First-principles data

| Crystal | Symmetry | System | Method | Remark | Result |
|---|---|---|---|---|---|
| NSbSr2Zn | P2_1/m, monoclinic | electrons in the conduction band | r2SCAN with spin–orbit coupling | The undoped crystal's own electrons and holes change the coefficient by 10 μV/K or more up to 10¹⁸ per cm³ at 600 K and up to 10¹⁹ at 900 K, and the second set's often at heavier doping and lower temperature too. Those values, of which some even have their sign reversed, hang on the gap, and on giving electrons and holes the same relaxation time. r2SCAN usually makes a gap too narrow. HSE06 gives these bands a gap of 1.00 eV | 300 K Seebeck coefficient when doped to 1e+18 carriers per cubic centimeter -584 μV K⁻¹; 300 K Seebeck coefficient when doped to 1e+19 carriers per cubic centimeter -387 μV K⁻¹; 300 K Seebeck coefficient when doped to 1e+20 carriers per cubic centimeter -198 μV K⁻¹; 300 K Seebeck coefficient when doped to 1e+21 carriers per cubic centimeter -56 μV K⁻¹ |
| K2ZnH4 | Pnma | holes | r2SCAN with spin–orbit coupling | - | 300 K Seebeck coefficient when doped to 1e+18 carriers per cubic centimeter 641 μV K⁻¹; 300 K Seebeck coefficient when doped to 1e+19 carriers per cubic centimeter 443 μV K⁻¹; 300 K Seebeck coefficient when doped to 1e+20 carriers per cubic centimeter 250 μV K⁻¹; 300 K Seebeck coefficient when doped to 1e+21 carriers per cubic centimeter 83 μV K⁻¹ |
| AgCu2S4Sb | I-42m, tetragonal | electrons in the conduction band | HSE06 with spin–orbit coupling | - | 300 K Seebeck coefficient when doped to 1e+18 carriers per cubic centimeter -251 μV K⁻¹; 300 K Seebeck coefficient when doped to 1e+19 carriers per cubic centimeter -95 μV K⁻¹; 300 K Seebeck coefficient when doped to 1e+20 carriers per cubic centimeter -52 μV K⁻¹ |
| Ga2O8SbTa | Cmmm, orthorhombic | mobile holes (h⁺) | r2SCAN with spin–orbit coupling | - | 300 K Seebeck coefficient when doped to 1e+18 carriers per cubic centimeter 557 μV K⁻¹; 300 K Seebeck coefficient when doped to 1e+19 carriers per cubic centimeter 360 μV K⁻¹; 300 K Seebeck coefficient when doped to 1e+20 carriers per cubic centimeter 174 μV K⁻¹; 300 K Seebeck coefficient when doped to 1e+21 carriers per cubic centimeter 55 μV K⁻¹ |
| CuInS4Y2 | Cmcm, orthorhombic | mobile holes (h⁺) | HSE06 with spin–orbit coupling | - | 300 K Seebeck coefficient when doped to 1e+18 carriers per cubic centimeter 434 μV K⁻¹; 300 K Seebeck coefficient when doped to 1e+19 carriers per cubic centimeter 242 μV K⁻¹; 300 K Seebeck coefficient when doped to 1e+20 carriers per cubic centimeter 86 μV K⁻¹; 300 K Seebeck coefficient when doped to 1e+21 carriers per cubic centimeter 50 μV K⁻¹ |
| Ba2O6TeZn | R-3m, rhombohedral | mobile holes (h⁺) | r2SCAN with spin–orbit coupling | - | 300 K Seebeck coefficient when doped to 1e+18 carriers per cubic centimeter 724 μV K⁻¹; 300 K Seebeck coefficient when doped to 1e+19 carriers per cubic centimeter 525 μV K⁻¹; 300 K Seebeck coefficient when doped to 1e+20 carriers per cubic centimeter 328 μV K⁻¹; 300 K Seebeck coefficient when doped to 1e+21 carriers per cubic centimeter 134 μV K⁻¹ |
| CuInSTe | I2_12_12_1, orthorhombic | mobile holes (h⁺) | HSE06 with spin–orbit coupling | - | 300 K Seebeck coefficient when doped to 1e+18 carriers per cubic centimeter 351 μV K⁻¹; 300 K Seebeck coefficient when doped to 1e+19 carriers per cubic centimeter 181 μV K⁻¹; 300 K Seebeck coefficient when doped to 1e+20 carriers per cubic centimeter 100 μV K⁻¹; 300 K Seebeck coefficient when doped to 1e+21 carriers per cubic centimeter 49 μV K⁻¹ |
| weberite calcium pyroantimonate | - | mobile holes (h⁺) | HSE06 with spin–orbit coupling | - | 300 K Seebeck coefficient when doped to 1e+18 carriers per cubic centimeter 670 μV K⁻¹; 300 K Seebeck coefficient when doped to 1e+19 carriers per cubic centimeter 472 μV K⁻¹; 300 K Seebeck coefficient when doped to 1e+20 carriers per cubic centimeter 279 μV K⁻¹; 300 K Seebeck coefficient when doped to 1e+21 carriers per cubic centimeter 113 μV K⁻¹ |
| C12H16Br2N2Na2O7S2 | C2 | electrons | r2SCAN with spin–orbit coupling | The electrons are so heavy that they may hop rather than move in bands, which the calculation assumes | 300 K Seebeck coefficient when doped to 1e+18 carriers per cubic centimeter -744 μV K⁻¹; 300 K Seebeck coefficient when doped to 1e+19 carriers per cubic centimeter -545 μV K⁻¹; 300 K Seebeck coefficient when doped to 1e+20 carriers per cubic centimeter -347 μV K⁻¹; 300 K Seebeck coefficient when doped to 1e+21 carriers per cubic centimeter -147 μV K⁻¹ |
| FeH6Sr2 | Fm-3m, cubic | mobile holes (h⁺) | r2SCAN with spin–orbit coupling | The undoped crystal's own electrons and holes change the coefficient by 10 μV/K or more up to 10¹⁸ per cm³ at 900 K, and the second set's often at heavier doping and lower temperature too. Those values hang on the gap, and on giving electrons and holes the same relaxation time. r2SCAN usually makes a gap too narrow. HSE06 gives these bands a gap of 3.68 eV; The holes are so heavy that they may hop rather than move in bands, which the calculation assumes | 300 K Seebeck coefficient when doped to 1e+18 carriers per cubic centimeter 888 μV K⁻¹; 300 K Seebeck coefficient when doped to 1e+19 carriers per cubic centimeter 690 μV K⁻¹; 300 K Seebeck coefficient when doped to 1e+20 carriers per cubic centimeter 492 μV K⁻¹; 300 K Seebeck coefficient when doped to 1e+21 carriers per cubic centimeter 298 μV K⁻¹ |
| HLi3O4Te | P2_1/m, monoclinic | mobile holes (h⁺) | HSE06 with spin–orbit coupling | - | 300 K Seebeck coefficient when doped to 1e+18 carriers per cubic centimeter 640 μV K⁻¹; 300 K Seebeck coefficient when doped to 1e+19 carriers per cubic centimeter 442 μV K⁻¹; 300 K Seebeck coefficient when doped to 1e+20 carriers per cubic centimeter 249 μV K⁻¹; 300 K Seebeck coefficient when doped to 1e+21 carriers per cubic centimeter 90 μV K⁻¹ |
| BaWO4 (barium tungstate) | P2_1/c, monoclinic | electrons in the conduction band | HSE06 with spin–orbit coupling | The electrons are so heavy that they may hop rather than move in bands, which the calculation assumes | 300 K Seebeck coefficient when doped to 1e+18 carriers per cubic centimeter -676 μV K⁻¹; 300 K Seebeck coefficient when doped to 1e+19 carriers per cubic centimeter -478 μV K⁻¹; 300 K Seebeck coefficient when doped to 1e+20 carriers per cubic centimeter -280 μV K⁻¹; 300 K Seebeck coefficient when doped to 1e+21 carriers per cubic centimeter -85 μV K⁻¹ |
| BSe3Tl | Cc, monoclinic | mobile holes (h⁺) | HSE06 with spin–orbit coupling | - | 300 K Seebeck coefficient when doped to 1e+18 carriers per cubic centimeter 532 μV K⁻¹; 300 K Seebeck coefficient when doped to 1e+19 carriers per cubic centimeter 335 μV K⁻¹; 300 K Seebeck coefficient when doped to 1e+20 carriers per cubic centimeter 151 μV K⁻¹; 300 K Seebeck coefficient when doped to 1e+21 carriers per cubic centimeter 38 μV K⁻¹ |
| KPt2S3 | R-3m | electrons | HSE06 with spin–orbit coupling | - | 300 K Seebeck coefficient when doped to 1e+18 carriers per cubic centimeter -519 μV K⁻¹; 300 K Seebeck coefficient when doped to 1e+19 carriers per cubic centimeter -322 μV K⁻¹; 300 K Seebeck coefficient when doped to 1e+20 carriers per cubic centimeter -144 μV K⁻¹; 300 K Seebeck coefficient when doped to 1e+21 carriers per cubic centimeter -39 μV K⁻¹ |
| cubic barium stannate | - | electrons in the conduction band | r2SCAN with spin–orbit coupling | - | 300 K Seebeck coefficient when doped to 1e+18 carriers per cubic centimeter -286 μV K⁻¹; 300 K Seebeck coefficient when doped to 1e+19 carriers per cubic centimeter -115 μV K⁻¹; 300 K Seebeck coefficient when doped to 1e+20 carriers per cubic centimeter -29 μV K⁻¹ |
| BiMgO2F | P4mm | holes | HSE06 with spin–orbit coupling | - | 300 K Seebeck coefficient when doped to 1e+18 carriers per cubic centimeter 713 μV K⁻¹; 300 K Seebeck coefficient when doped to 1e+19 carriers per cubic centimeter 515 μV K⁻¹; 300 K Seebeck coefficient when doped to 1e+20 carriers per cubic centimeter 318 μV K⁻¹; 300 K Seebeck coefficient when doped to 1e+21 carriers per cubic centimeter 135 μV K⁻¹ |
| MoO3 (molybdenum trioxide) | Cmcm, orthorhombic | mobile holes (h⁺) | HSE06 with spin–orbit coupling | - | 300 K Seebeck coefficient when doped to 1e+18 carriers per cubic centimeter 722 μV K⁻¹; 300 K Seebeck coefficient when doped to 1e+19 carriers per cubic centimeter 524 μV K⁻¹; 300 K Seebeck coefficient when doped to 1e+20 carriers per cubic centimeter 325 μV K⁻¹; 300 K Seebeck coefficient when doped to 1e+21 carriers per cubic centimeter 131 μV K⁻¹ |
| Cu2ZnSnTeSe3 | Cm | electrons | HSE06 with spin–orbit coupling | - | 300 K Seebeck coefficient when doped to 1e+18 carriers per cubic centimeter -230 μV K⁻¹; 300 K Seebeck coefficient when doped to 1e+19 carriers per cubic centimeter -112 μV K⁻¹; 300 K Seebeck coefficient when doped to 1e+20 carriers per cubic centimeter -47 μV K⁻¹ |
| Ga4Sb2SnTe | I-42m, tetragonal | electrons in the conduction band | r2SCAN with spin–orbit coupling | The undoped crystal's own electrons and holes change the coefficient by 10 μV/K or more up to 10¹⁸ per cm³ at 600 K and up to 10¹⁹ at 900 K, and the second set's often at heavier doping and lower temperature too. Those values hang on the gap, and on giving electrons and holes the same relaxation time. r2SCAN usually makes a gap too narrow. HSE06 gives these bands a gap of 0.63 eV | 300 K Seebeck coefficient when doped to 1e+18 carriers per cubic centimeter -110 μV K⁻¹; 300 K Seebeck coefficient when doped to 1e+19 carriers per cubic centimeter -121 μV K⁻¹; 300 K Seebeck coefficient when doped to 1e+20 carriers per cubic centimeter -79 μV K⁻¹ |
| Na3SbS4 | I-43m | holes | r2SCAN with spin–orbit coupling | - | 300 K Seebeck coefficient when doped to 1e+18 carriers per cubic centimeter 620 μV K⁻¹; 300 K Seebeck coefficient when doped to 1e+19 carriers per cubic centimeter 423 μV K⁻¹; 300 K Seebeck coefficient when doped to 1e+20 carriers per cubic centimeter 235 μV K⁻¹; 300 K Seebeck coefficient when doped to 1e+21 carriers per cubic centimeter 86 μV K⁻¹ |
| Ti2Pt2GaSb | I-42d | holes | r2SCAN with spin–orbit coupling | The undoped crystal's own electrons and holes change the coefficient by 10 μV/K or more up to 10¹⁸ per cm³ at 600 K and up to 10¹⁹ at 900 K, and the second set's often at heavier doping and lower temperature too. Those values hang on the gap, and on giving electrons and holes the same relaxation time. HSE06 gives these bands a gap of 1.34 eV | 300 K Seebeck coefficient when doped to 1e+18 carriers per cubic centimeter 623 μV K⁻¹; 300 K Seebeck coefficient when doped to 1e+19 carriers per cubic centimeter 425 μV K⁻¹; 300 K Seebeck coefficient when doped to 1e+20 carriers per cubic centimeter 233 μV K⁻¹; 300 K Seebeck coefficient when doped to 1e+21 carriers per cubic centimeter 79 μV K⁻¹ |
| As2P | C2/m, monoclinic | mobile holes (h⁺) | HSE06 with spin–orbit coupling | - | 300 K Seebeck coefficient when doped to 1e+18 carriers per cubic centimeter 508 μV K⁻¹; 300 K Seebeck coefficient when doped to 1e+19 carriers per cubic centimeter 312 μV K⁻¹; 300 K Seebeck coefficient when doped to 1e+20 carriers per cubic centimeter 135 μV K⁻¹; 300 K Seebeck coefficient when doped to 1e+21 carriers per cubic centimeter 42 μV K⁻¹ |
| La2MgGeO6 | R-3 | holes | r2SCAN with spin–orbit coupling | - | 300 K Seebeck coefficient when doped to 1e+18 carriers per cubic centimeter 777 μV K⁻¹; 300 K Seebeck coefficient when doped to 1e+19 carriers per cubic centimeter 578 μV K⁻¹; 300 K Seebeck coefficient when doped to 1e+20 carriers per cubic centimeter 380 μV K⁻¹; 300 K Seebeck coefficient when doped to 1e+21 carriers per cubic centimeter 186 μV K⁻¹ |
| In2Sn3S7 | P21/m | electrons | HSE06 with spin–orbit coupling | - | 300 K Seebeck coefficient when doped to 1e+18 carriers per cubic centimeter -515 μV K⁻¹; 300 K Seebeck coefficient when doped to 1e+19 carriers per cubic centimeter -320 μV K⁻¹; 300 K Seebeck coefficient when doped to 1e+20 carriers per cubic centimeter -149 μV K⁻¹; 300 K Seebeck coefficient when doped to 1e+21 carriers per cubic centimeter -42 μV K⁻¹ |